Computed values

| Compound | Space group | Case | Functional | Remark | Result |
|---|---|---|---|---|---|
| TaWS3Se | - | V_W^{×} in a sheet, 36-atom cell | r²SCAN+SOC | doubtful | work function 5.70 eV |
| LaPtAuSi2 | #129 | - | r2SCAN meta-GGA | - | states at the Fermi level per eV per atom of its element (La 5d) 0.42; states at the Fermi level per eV per atom of its element (La 4f) 0.083; states at the Fermi level per eV per atom of its element (Pt 5d) 0.13; states at the Fermi level per eV per atom of its element (Au 5d) 0.090; states at the Fermi level per eV per atom of its element (Si 3p) 0.26 |
| C10H10O2S2 | #15 | - | r²SCAN+rVV10 | - | bulk modulus 13 GPa |
| KLiAuAs | #160 | - | MACE-MPA-0 (machine-learned potential) | - | bulk modulus 30 GPa |
| BaGaSnH | P3m1 | - | r2SCAN meta-GGA | without LO-TO splitting | top optical phonon 1228 cm⁻¹ |
| Ba4Ge2Te5Se3 | P1 | - | r²SCAN+rVV10 | - | bulk modulus 29 GPa |
| NH4N5 | #54 | - | r²SCAN+rVV10 | - | electron density of states mass 4.0 m_e; effective density of conduction states at 300 K 2e+20 per cm³; distance to the next conduction band 0.00 eV; hole mass 2.3 m_e; hole density of states mass 9.7 m_e; effective density of valence states at 300 K 7.6e+20 per cm³ |
| C4H20Al4Cl2P2O6 | #2 | - | rVV10 | doubtful: the cell isn't fully relaxed | volume 11.1 Å³ per atom |